AgLaY4 (space group P4/mmm) by HSE06 => cell volume 190.1 Å³, number of atoms in the cell 6, volume per atom 31.68 Å³
Cr3Ge (space group Pm-3n) by PBEsol => cell volume 92.80 Å³, number of atoms in the cell 8, volume per atom 11.60 Å³
Mn2SBr2 (space group I-4m2) by r2SCAN+rVV10 => cell volume 263.4 Å³, number of formula units Z 2
As2CaPd2 (space group P4/mmm) by r2SCAN => cell volume (Z = 1) 95.95 Å³